## NbWB2 (space group P1), P1 ordered phase, 60% dissimilar pairs
PET-OMAD-S (machine-learned potential) results
GH: 175.9 GPa
Young's modulus (Voigt–Reuss–Hill average): 434.3 GPa
largest normal-mode wavenumber at the simulation cell's Brillouin-zone center: 667.4 cm-1
configurational energy (Amm2 ordering taken as zero): 3.123 meV atom⁻¹
Poisson's ratio (Hill): 0.234
longitudinal sound speed in the polycrystalline material: 6.618 km/s